Simulation summary

MnSnGeO6 in P-31c by r2SCAN+U (remark: without scattering by spins) → κph,a (300 K, r2SCAN+U BTE) 29.84 W m-1 K-1, b-axis lattice thermal conductivity κl at T = 300 K from Boltzmann transport theory at the r²SCAN+U level 29.84 W m-1 K-1, c-axis lattice thermal conductivity at 300 K from the Boltzmann transport equation with r2SCAN+U 28.58 W m-1 K-1, largest principal value of the r2SCAN+U BTE lattice thermal conductivity tensor at 300 K 29.84 W m-1 K-1, r2SCAN+U BTE mean phonon thermal conductivity at 300 K neglecting phonon-isotope scattering 30.56 W m-1 K-1
Ba4Cu2Sc2O9 in Fmmm by r2SCAN+U (remark: without scattering by spins) → κph,a (300 K, r2SCAN+U BTE) 3.40 W m-1 K-1, b-axis lattice thermal conductivity κl at T = 300 K from Boltzmann transport theory at the r²SCAN+U level 3.44 W m-1 K-1, c-axis lattice thermal conductivity at 300 K from the Boltzmann transport equation with r2SCAN+U 2.79 W m-1 K-1, largest principal value of the r2SCAN+U BTE lattice thermal conductivity tensor at 300 K 3.44 W m-1 K-1, r2SCAN+U BTE mean phonon thermal conductivity at 300 K neglecting phonon-isotope scattering 3.22 W m-1 K-1